Simulation summary

Ge/CdS interface, (110) orientation, at the in-plane lattice constant of In₀.₁₈₇₅Al₀.₁₈₇₅Ga₀.₆₂₅As by HSE06 + SOC (remark: this method failed a lab check: barrier for electrons) → ΔEc (CdS relative to Ge) -0.247 eV; vs experimental value: the interface of Ge with CdS: conduction band offset = 0 eV (in size, amorphous Ge on cleaved CdS, photoemission)
Sc₄Bi₂AsP (P2/m, No. 10) by r²SCAN → stiffness matrix element C44 58.8 GPa, stiffness matrix element C55 58.1 GPa, stiffness matrix element C66 42.9 GPa, stiffness matrix element C15 -14.8 GPa, stiffness matrix element C25 15.0 GPa, stiffness matrix element C35 0.3 GPa
PZO (P4mm, No. 99) by HSE06 → calculated minimum direct band gap 3.73 eV, calculated E_gap with SO coupling 2.91 eV, calculated direct band gap with SOC 3.45 eV
non-crystalline Al–Si–O–N (25.5 at.% Al, 15 at.% Si, 42.3 at.% O and 17.3 at.% N) by a learned potential → density (d) 2.853 g cm⁻³, atomic density (N) 84.796 atoms/nm³, average cation coordination number 4.206
CrMnRu₄Ga₂ (P4/mmm, No. 123) by r²SCAN → calculated VBM–CBM gap 0.0 eV
Ga3AlPN3 (Pm), +1.6% uniaxial strain along [100], other dimensions held by SevenNet-0 (machine-learned potential) → lowest Γ-point phonon frequency excluding acoustic modes (imaginary reported as negative) 92.94 cm⁻¹
CaMnOSe (Cmc21) by r²SCAN → magnetic moment per atom 0.0 μB/atom
Nd2GeO5 (P21/c) by r2SCAN shifted to the HSE06 gap → refractive index (589 nm, 30° from c) 1.91, refractive index along the b axis at 589 nm 1.93, 589 nm refractive index along an indicatrix axis inclined at 47° to a 1.94; vs experimental value: Nd2GeO5 (phase not stated): refractive index = 1.948
Im-3m Mo(100) on R32 Ni3Se2(10-11) by r2SCAN+rVV10 → interface separation energy 3.09 J/m², minimum distance across the interface d_min 2.39 Å, contact potential difference -0.529 eV
scandium sesquisulfide (C2/m, No. 12), at 600 K by r²SCAN → κL along a 2.9 W m⁻¹ K⁻¹, κL along b 2.7 W m⁻¹ K⁻¹, phonon thermal conductivity parallel to c 2.4 W m⁻¹ K⁻¹
BaPt2Ge2 (C2/c) by r²SCAN → electric field gradient (EFG) Vzz at barium nuclei -4.18 ×10²¹ V/m², EFG asymmetry (Ba) 0.82, abs(CQ) for Ba 23.8 MHz, highest zero-field quadrupole resonance frequency of the Ba nuclei 13.2 MHz, electric field gradient (EFG) Vzz at germanium nuclei -9.62 ×10²¹ V/m², EFG asymmetry (Ge) 0.69
Mg₂ZrPt (Cmcm, No. 63) by r²SCAN → ωp 3.51 eV, root-mean-square Fermi velocity 4.14 ×10⁵ m/s, ρλ 17.6 ×10⁻¹⁶ Ω m², minimum unscreened plasma frequency 3.23 eV, plasma frequency along the direction where it is highest 3.70 eV, electrical resistivity times electron mean free path (ρ·λ) for transport along the best axis 15.8 ×10⁻¹⁶ Ω m²
BiRhBr6 (C2) by HSE06+D3(BJ) → average electron effective mass 1.15 m0
AlGeTe₃ (Cmc2₁, No. 36), isolated sheet, 2 layers by HSE06 → work function φ 5.3 eV
BaMo₃Te₃ (P6₃/m, No. 176) by r2SCAN+rVV10 → average volume of barium atoms by Bader partitioning 27.2 Å³, average volume of molybdenum atoms by Bader partitioning 15.6 Å³, average volume of tellurium atoms by Bader partitioning 35.9 Å³
TaRu₅ (Cmmm, No. 65) by r²SCAN → Ta 5d PDOS at EF (states/eV/Ta atom) 0.39, Ru 4d PDOS at EF (states/eV/Ru atom) 0.95